Computed values

Compound  Symmetry  Method  Result
FeSc2Y  P4/mmm  r²SCAN  site-averaged Fe spin moment ms in atom-centred spheres 2.23 μ_B
Rh2MnO6  P4_2/mnm  r²SCAN  site-averaged Mn spin moment ms in atom-centred spheres 2.44 μ_B
Zr5FeBi2  Pbam  r²SCAN  site-averaged Fe spin moment ms in atom-centred spheres 0.84 μ_B